Computed values

Task: estimate the PBEsol result for Pd4AgInSi (P4/mmm).
Answer: total magnetic moment 0.00 μB per formula unit

Q: What does r2SCAN give for trigonal Pd$_2$Pt (No. 164)?
A: The total magnetic moment is 1.20 μB per formula unit.

Q: What does LDA give for NaLi2Ir (Fm-3m)?
A: The total magnetic moment is 0.00 μB per formula unit.

Q: What does r2SCAN give for cubic MnPd$_2$Au (No. 225) (remark: other calculations of this phase find no net moment)?
A: The total magnetic moment is 4.73 μB per formula unit.

Q: What does r2SCAN give for monoclinic GdCu$_{11}$(BO$_4$)(PO$_4$)$_3$ (No. 8) (remark: the magnetic order is undecided)?
A: The total magnetic moment is 7.00 μB per formula unit.

Q: What does PBEsol give for Lu2Sc3O7 (C2/m)?
A: The total magnetic moment is 0.00 μB per formula unit.

Task: estimate the HSE06 result for tetragonal TaO(AsO$_4$) (No. 85).
Answer: total magnetic moment 0.00 μB per formula unit

Q: What does PBEsol+SOC give for orthorhombic Eu$_2$MgZnAl$_6$ (No. 21) (remark: another spin order may be lower)?
A: The total magnetic moment is 13.75 μB per formula unit.

Q: What does r2SCAN give for monoclinic Mg$_3$Ti$_4$N$_7$ (No. 12)?
A: The total magnetic moment is 0.00 μB per formula unit.

Q: What does r2SCAN+rVV10 give for layered LiRhO$_2$ (No. 166)?
A: The total magnetic moment is 0.00 μB per formula unit.

Task: estimate the r2SCAN result for monoclinic Re$_3$B (No. 12).
Answer: total magnetic moment 0.00 μB per formula unit

Q: What does r2SCAN give for Ti2B2C (P63/mmc)?
A: The total magnetic moment is 0.00 μB per formula unit.

Q: What does r2SCAN give for C36 ScFe2 (P63/mmc)?
A: The total magnetic moment is 3.37 μB per formula unit.

Task: estimate the r2SCAN+rVV10 result for trigonal Sr$_2$LaRu$_3$O$_9$ (No. 164) (remark: another spin order may be lower).
Answer: total magnetic moment 5.16 μB per formula unit

Task: estimate the HSE06 result for orthorhombic Li$_{15}$Lu$_{16}$AuO$_{32}$ (No. 25).
Answer: total magnetic moment 0.00 μB per formula unit

Task: estimate the r2SCAN result for Sr2LaIr8Ge6Si2Bi (P4/mmm).
Answer: total magnetic moment 0.00 μB per formula unit

Q: What does PBEsol give for triclinic MnFe$_2$Co$_2$ (No. 2) (remark: another spin order may be lower)?
A: The total magnetic moment is 10.38 μB per formula unit.

Q: What does WC give for CsCl-type CoSi (Pm-3m)?
A: The total magnetic moment is 0.49 μB per formula unit.

Task: estimate the r2SCAN result for monoclinic Rb$_3$YbF$_6$ (No. 14).
Answer: total magnetic moment 1.0 μB per formula unit

Task: estimate the r2SCAN result for tetragonal MoFe$_2$Pt$_9$ (No. 123).
Answer: total magnetic moment 0.7 μB per formula unit

Task: estimate the r2SCAN result for Zn2Cr3FeO8 (C2/m) (remark: another spin order may be lower).
Answer: total magnetic moment 2.00 μB per formula unit

Q: What does HISS give for monoclinic ScBi$_3$Fe$_2$O$_9$ (No. 12) (remark: another spin order may be lower)?
A: The total magnetic moment is 10.00 μB per formula unit.

Task: estimate the r2SCAN+rVV10 result for monoclinic C$_{18}$H$_{12}$CuN$_2$O$_2$ (No. 14).
Answer: total magnetic moment 1.00 μB per formula unit

Q: What does LDA give for tetragonal Zr$_5$Mn$_4$Ru (No. 123) (remark: doubtful; another spin order may be lower)?
A: The total magnetic moment is 1.81 μB per formula unit.